Calculated properties

Q: What does r²SCAN give for BaPd2Ge (Pmmn)?
A: The average Bader volume per Ba atom is 28.4 Å^3, the average Bader volume per Pd atom is 22.4 Å^3 and the average Bader volume per Ge atom is 21.4 Å^3.

Q: What does r²SCAN give for LaRhPtP2 (P4/nmm)?
A: The average Bader volume per La atom is 19.7 Å^3, the average Bader volume per Rh atom is 17.4 Å^3, the average Bader volume per Pt atom is 19.4 Å^3 and the average Bader volume per P atom is 15.6 Å^3.

Task: estimate the r²SCAN result for Mg2Ni3Si5 (Cmc21).
Answer: average Bader volume per Mg atom 5.3 Å^3, average Bader volume per Ni atom 15.2 Å^3 and average Bader volume per Si atom 15.7 Å^3

Task: estimate the r²SCAN result for Sr2PdPt3Al4 (P-4m2).
Answer: average Bader volume per Sr atom 17.7 Å^3, average Bader volume per Pd atom 25.0 Å^3, average Bader volume per Pt atom 34.7 Å^3 and average Bader volume per Al atom 8.3 Å^3

Q: What does r²SCAN give for CuAg3Zn4 (P4/mmm)?
A: The average Bader volume per Cu atom is 13.0 Å^3, the average Bader volume per Ag atom is 17.6 Å^3 and the average Bader volume per Zn atom is 13.0 Å^3.

Q: What does r²SCAN give for PuRu2Si2 (I4/mmm)?
A: The average Bader volume per Pu atom is 19.8 Å^3, the average Bader volume per Ru atom is 18.6 Å^3 and the average Bader volume per Si atom is 13.7 Å^3.

Q: What does r²SCAN+rVV10 give for RaSr3I8 (R-3m)?
A: The average Bader volume per Ra atom is 34.0 Å^3, the average Bader volume per Sr atom is 20.9 Å^3 and the average Bader volume per I atom is 57.3 Å^3.

Q: What does r²SCAN give for SrGa2Ge (Pnma)?
A: The average Bader volume per Sr atom is 19.9 Å^3, the average Bader volume per Ga atom is 23.1 Å^3 and the average Bader volume per Ge atom is 25.6 Å^3.

Q: What does r²SCAN+U give for CuPdTeO6 (C2/c)?
A: The average Bader volume per Cu atom is 9.6 Å^3, the average Bader volume per Pd atom is 10.7 Å^3, the average Bader volume per Te atom is 8.6 Å^3 and the average Bader volume per O atom is 11.9 Å^3.

Q: What does r²SCAN give for CaNb(PO4)2 (C2/m)?
A: The average Bader volume per Ca atom is 12.6 Å^3, the average Bader volume per Nb atom is 10.5 Å^3, the average Bader volume per P atom is 2.8 Å^3 and the average Bader volume per O atom is 15.6 Å^3.

Q: What does r²SCAN give for Y4P2SeS (P2/m)?
A: The average Bader volume per Y atom is 15.3 Å^3, the average Bader volume per P atom is 30.3 Å^3, the average Bader volume per Se atom is 31.3 Å^3 and the average Bader volume per S atom is 29.0 Å^3.

Q: What does r²SCAN give for PtCuSb4 (P21/c)?
A: The average Bader volume per Pt atom is 22.8 Å^3, the average Bader volume per Cu atom is 14.9 Å^3 and the average Bader volume per Sb atom is 24.7 Å^3.